Computed values

- InNpVCl6 (P-31c): r²SCAN+U modulus of the Np atomic spin moment with SO coupling 3.57 μB, modulus of the V atomic spin moment with SO coupling 2.50 μB
- Rb2Li2PaTe4 (C2/m): r²SCAN+rVV10 modulus of the Pa atomic spin moment with SO coupling 0.97 μB
- Tl4CeY3S8 (R-3m): r²SCAN+rVV10 modulus of the Ce atomic spin moment with SO coupling 0.97 μB, total spin magnetization with SOC 0.99 μB per formula unit
- PbPa2F11 (Ibam): r2SCAN modulus of the Pa atomic spin moment with SO coupling 0.34 μB, total spin magnetization with SOC 0.85 μB per formula unit
- V2Pd5Au (Pbam): r2SCAN modulus of the V atomic spin moment with SO coupling 2.06 μB
- LiNpSn2Cl8 (P-1): r²SCAN+U modulus of the Np atomic spin moment with SO coupling 3.58 μB, total spin magnetization with SOC 3.88 μB per formula unit
- Ni2PtGa (P4/mmm): r2SCAN modulus of the Ni atomic spin moment with SO coupling 0.51 μB, total spin magnetization with SOC 0.96 μB per formula unit
- SrMnPu2N4 (Cmcm): r2SCAN modulus of the Mn atomic spin moment with SO coupling 3.06 μB, modulus of the Pu atomic spin moment with SO coupling 3.51 μB